Simulation summary

r2SCAN run on cubic Y4AlSe3 (Pm-3m, cubic) finished: electronic DOS at the Fermi energy = 0.30 per eV per atom